Crystal	Space group	Case	Functional	Result
chalcopyrite BeGeP$_2$	-	-	Boltzmann equation in r2SCAN	relative coherence contribution to the lattice thermal conductivity at 300 K (BTE, r2SCAN) 0.34 %; ratio of the largest to the smallest principal lattice thermal conductivity at 300 K calculated with r2SCAN 1.05; smallest principal value of the lattice thermal conductivity tensor at 300 K calculated with the r²SCAN functional 66.4 W/m·K; mean phonon Γ/ω (r2SCAN, 300 K) 0.2 %; Tr(κ$_L$)/3 at 300 K from DFT (r2SCAN) and the Boltzmann transport equation 67.57 W/m·K
HfNi$_2$Al$_5$	I4/mmm, tetragonal	biaxial ε$_∥$ = -3%, (001) plane	optB88-vdW	V/N 14.2 A^3/atom
BaAl$_4$O$_7$	Pnma, orthorhombic	-	r²SCAN	electronic contribution to the dielectric constant 2.79; lattice contribution to the permittivity ε$_{latt}$ 10.4; optical refractive index 1.67; double refraction 0.005; reflectance in the transparent region below the gap 0.063; high-frequency polarizability α$_∞$ 14.5 Å³ per formula unit
Cs$_2$LiAlCl$_6$	Fm$\bar{3}$m, cubic	-	HSE06+BSE	lowest direct exciton binding energy 0.868 eV; refractive index at 589 nm including excitonic effects 1.871